K7O2I3 in Cmmm by r2SCAN+rVV10 -> energy above the hull (EAH) 14 meV per atom, cohesive energy 2.85 eV per atom, density 3.06 g/cm³, spin-orbit-corrected formation energy per atom -1.469 eV per atom
C₃H₁₁MnNO₈P₂ in P1̄, triclinic by r2SCAN+U+rVV10 -> energy above the hull (EAH) 112 meV per atom, density 2.26 g/cm³
Zr-Nb-Al compound Zr₄NbAl₃ in P4/mmm, tetragonal by r2SCAN -> mean Bader atomic volume of zirconium 17.5 Å³, mean Bader atomic volume of niobium 22.5 Å³, mean Bader atomic volume of aluminum 21.3 Å³
K₂CaNb₂O₇ (potassium calcium niobium oxide) in I4/mmm, tetragonal by r2SCAN -> average electron effective mass 0.48 m_0
CaRh₆Ge₃Sb in P6̄m2, hexagonal, 121Sb Mössbauer spectrum by r2SCAN -> isomer shift at Sb nuclei (InSb standard) 3.16 mm/s, quadrupole coupling eQV_zz at the Sb site -2.01 mm/s, antimony electric field gradient (V_zz) 4.58 ×10²¹ V/m², electric field gradient asymmetry η at the antimony nucleus 0.00
InSbTe₃ in Pnma, orthorhombic by rVV10 -> volume per atom 36 A^3/atom
ScTi3Ru4 in Pmmm by r2SCAN -> scandium 3d occupation number per atom 1.9, scandium 3d band centre (filled states only, Fermi level at zero) -2.24 eV, titanium 3d occupation number per atom 2.7, titanium 3d band centre (filled states only, Fermi level at zero) -2.36 eV, ruthenium 4d occupation number per atom 7.4, ruthenium 4d band centre (filled states only, Fermi level at zero) -2.50 eV
Sr4Sn2Bi5 in P2/m, 119Sn Mössbauer spectrum by r2SCAN+rVV10 -> Sn Mössbauer isomer shift with respect to CaSnO₃ or SnO₂ 2.18 mm/s, Sn quadrupole splitting 1.25 mm/s, tin electric field gradient (V_zz) -14.4 ×10²¹ V/m², electric field gradient asymmetry η at the tin nucleus 0.54
CdSb₆S₈I₄ in P1̄, triclinic by r2SCAN+rVV10 -> hole effective mass at 6° from [011] 0.51 m_0, hole effective mass at 17° from [111̄] 1.3 m_0, hole effective mass at 18° from the a axis 2.1 m_0
PtSn₂S₅Se in P3m1, trigonal by MACE-MPA-0+D3(BJ) (machine-learned potential) -> C44 11.91 GPa, Poisson's ratio from the Hill-averaged bulk and shear moduli 0.281
Au₄SnSb₃ (gold tin antimonide) in Imm2, orthorhombic by r2SCAN -> formation enthalpy 0.0 eV per atom
Mg-Cu-Al compound Mg₂Cu₇Al₁₂ in P6̄, hexagonal by r2SCAN -> worst-axis ρ_0λ 26.6 ×10⁻¹⁶ Ω m²
Ba₃Sc₂ZrS₉ (barium scandium zirconium sulfide) in P3̄m1, trigonal by PBEsol -> computed bandgap energy 0.0 eV
Fm-3m Ni(111) on Fm-3m TaN(100), fit 2 by r2SCAN+rVV10 -> work of separation W_sep 3.58 J m-2, shortest nearest-neighbor distance across the interface 2.42 angstrom, work function difference (Ni minus TaN) 1.80 eV
Ag-Al compound Ag₃Al₅ in P4/mmm, tetragonal, (110) facet, film thickness 8.1 Å by PBEsol -> surface energy 1.1 J m-2
kröhnkite-type Na₂Mn(SO₄)₂·2H₂O by r2SCAN+U -> conduction-band density-of-states effective mass 0.53 m_0, CB effective density of states at 300 K 9.7e+18 per cm³, energy difference from the first conduction band to the next with the same spin 0.35 eV, valence-band hole effective mass 28 m_0, hole DOS effective mass 11 m_0, N_v at 300 K 9.3e+20 per cm³